With PET-OMAD-S+D3(BJ) (machine-learned potential), we obtain for ZrTe (zirconium telluride) in #129 a cell volume of 93.04 Å³, a number of formula units Z of 2 and a volume per atom of 23.26 Å³.
With r²SCAN, we obtain for As3 Ca4 La2 O2 in #139 a cell volume (Z = 2) of 508.5 Å³.
With GGA-PBEsol, we obtain for S1 Se1 Zn2 in #156 a cell volume of 83.22 Å³ and a number of formula units Z of 1.
With PET-OMAD-S (machine-learned potential), we obtain for TiHfSiGe in Cmm2 a cell volume of 131.0 Å³ and a number of formula units Z of 2.
With GGA-PBE, we obtain for ScFe₂Si₃ (scandium iron silicide) in #139 a cell volume of 347.5 Å³ and a number of formula units Z of 4.
Calculations on TiCuNiAl in F-43m with GGA-PBEsol yield a cell volume (Z = 4) of 204.3 Å³.
Calculations on FeRhNi6 in Fmmm with GGA-PBEsol yield a cell volume (Z = 4) of 351.5 Å³ and a volume per atom of 10.98 Å³.
Calculations on Rb2AuCuSe2 in C2/m with GGA-PBEsol yield a cell volume (12 atoms) of 399.9 Å³.